First-principles data

When trigonal CaSb₂O₆(101̄1) deposited on tetragonal SrWO₄(101) is calculated with r2SCAN+rVV10 with HSE06 band edges, the hole barrier from CaSb₂O₆ into SrWO₄ is -0.78 eV and the electron barrier from SrWO₄ into CaSb₂O₆ is -1.93 eV.
When orthorhombic SrHfO₃(010) deposited on tetragonal BaTiO₃(100) is calculated with r2SCAN+rVV10 with HSE06 band edges, the hole barrier from SrHfO₃ into BaTiO₃ is -0.43 eV and the electron barrier from BaTiO₃ into SrHfO₃ is 2.03 eV.
When cuprite Cu₂O(111) deposited on orthorhombic ScAlN₂(100) [wurtzite (11-20)] is calculated with r2SCAN+rVV10 with HSE06 band edges, the hole barrier from Cu₂O into ScAlN₂ is 1.02 eV and the electron barrier from ScAlN₂ into Cu₂O is -1.24 eV.
We ran r2SCAN+rVV10 with HSE06 band edges on cubic NaCl(100) deposited on rhombohedral CsICl₂(123̄2) and found that its hole barrier from NaCl into CsICl₂ is -1.07 eV and its electron barrier from CsICl₂ into NaCl is 2.41 eV.
When trigonal MgBr₂(0001) deposited on monoclinic As₂S₃(010) is calculated with r2SCAN+rVV10 with HSE06 band edges, the hole barrier from MgBr₂ into As₂S₃ is -1.59 eV and the electron barrier from As₂S₃ into MgBr₂ is 1.17 eV.
When Fm-3m SrO(100) on P63/mmc BaAgSb(10-10) is calculated with r2SCAN+rVV10 with HSE06 band edges, the hole barrier from SrO into BaAgSb is -2.68 eV and the electron barrier from BaAgSb into SrO is 1.74 eV.
When trigonal La₂O₂S(0001) deposited on tetragonal Y₂Ge₂O₇(100) is calculated with r2SCAN+rVV10 with HSE06 band edges, the hole barrier from La₂O₂S into Y₂Ge₂O₇ is 2.36 eV and the electron barrier from Y₂Ge₂O₇ into La₂O₂S is 0.611 eV.
We ran r2SCAN+rVV10 with HSE06 band edges on orthorhombic YFeO₃(100) deposited on rhombohedral ZnTiO₃(101̄4) and found that its hole barrier from YFeO₃ into ZnTiO₃ is 0.77 eV and its electron barrier from ZnTiO₃ into YFeO₃ is -0.36 eV.